We ran r²SCAN+rVV10 on a hexagonal Zr(0001)/rhombohedral Zn2SiO4(12-3-1) stack, lattice match 3 (remark: this method failed a lab check: work of separation) and found that its work of separation W_sep is 2.84 J m⁻².

We ran WC on hexagonal molybdenum mononitride [P63/mmc, hexagonal] and found that its N(E) within ~0.2 eV of EF is 0.386 states/eV per atom.